## AlRh3La2 [R-3m, no. 166], neutral antisite Al on the Rh sublattice, supercell size: 24 atoms, reference: pure elements
MS-B86bl results
remark: doubtful: it includes the strain energy of another functional's geometry
formation energy E_f: 1.21 eV

## PtNiW [C2/c, no. 15], neutral Ni monovacancy, under nickel-rich conditions
r²SCAN results
formation energy E_f: 1.88 eV